DFT results

| Compound | Symmetry | Theory | Remark | Formation energy [eV atom⁻¹] |
|---|---|---|---|---|
| Cu$_3$VSe$_4$ (copper vanadium selenide) | Imm2 | BEEF-vdW | doubtful: it includes the strain energy of another functional's geometry | -0.31 |
| Ta-Mo-Au compound Ta$_2$MoAu | Fm$\bar{3}$m | RPA@r²SCAN | - | 0.07 |
| HgZn$_3$S$_4$ (mercury zinc sulfide) | P$\bar{4}$3m | r²SCAN+rVV10 | - | -0.76 |
| Sc-Ag-Zn-Al compound ScAgZnAl | F$\bar{4}$3m | OFR2 | - | -0.33 |